crystal	space group	case	functional	surface ionization energy [eV]
LiAlS2	R3m, no. 160	(11-20)-oriented surface, 7.6 Å thick film	PBE+D4	6.10